Computed values

We ran DFT (PBEsol) on rhombohedral Pt4Pd (R-3m) and found that its lowest Γ-point phonon frequency excluding acoustic modes (imaginary reported as negative) is 41.68 cm^-1.

When LaZr2Pb (Cmcm) is calculated with WC, the V/N is 28 Å3/atom.